Simulation summary

yttrium gallium carbide Y3GaC (Pm-3m, #221), (210) face, outermost layer YGa, subsurface Y2C by DFT (r2SCAN) => electron work function 3.01 eV
strontium nickel protactinium oxide Sr2NiPaO6 (C2/m, #12) by r2SCAN+U shifted to the HSE06 gap => calculated blueshift of the absorption onset from the bandgap 0.34 eV, direct absorption onset at α = 10 μm⁻¹ 3.00 eV, optical absorption coefficient for vertical transitions at a wavelength of 589 nm 1.3 per μm, η_max of an ideal 0.5 μm thick solar cell (direct transitions only) 16.5 %
ZrPd2Ga intermetallic (P63/mmc, #194) by PET-OMAD-S (machine-learned potential) => E_form -0.79 eV per atom
PtSTe (F-43m, #216) by DFT (r2SCAN) => Voigt–Reuss–Hill shear modulus 25.18 GPa, aggregate Young's modulus Y (VRH) 64.81 GPa, elastic stiffness coefficient c11 74.31 GPa, elastic stiffness coefficient c12 38.88 GPa, elastic stiffness coefficient c44 31.87 GPa
rubidium lithium lanthanum chloride Rb2LiLaCl6 (Fm-3m, #225) by hybrid DFT (HSE06) => calculated Eg (direct) 6.38 eV, calculated band gap including spin-orbit coupling 6.31 eV
cesium sodium vanadium chloride Cs2NaVCl6 (Fm-3m, #225) by hybrid DFT (HSE06) => ε∞ 2.93, refractive index (RI) 1.71, refractive index anisotropy (Δn) 0.000, sub-bandgap reflectance 0.069, electronic dipole polarizability 25.2 Å³ per formula unit
cesium thallium titanium chloride CsTlTiCl6 (P312, #149) by r2SCAN+rVV10 => conduction-band effective mass 19.00 m_e
scandium bismuth antimonide Sc5BiSb4 (Immm, #71) by r2SCAN+rVV10 => bulk modulus K 71 GPa
Ti6SnBi intermetallic (Amm2, #38) by DFT (r2SCAN) (remark: the magnetic order is undecided) => maximum local magnetic moment 1.14 μ_B, magnetization 0.00 T, absolute spin polarisation at the Fermi level 0.00 %, magnetic energy difference ΔE = E_other − EFM (lowest-energy other order) -1 meV per magnetic atom
ScSeS (P-1) by DFT (r2SCAN) => calculated energy band gap 1.22 eV
C26H30O10 (P-1, #2) by hybrid DFT (HSE06) => calculated energy band gap 3.17 eV
Rh2NiCu4 (I4/mmm), on the lattice of Rh2NiZn4 by r2SCAN+rVV10 => net magnetic moment μ 0.28 μB/atom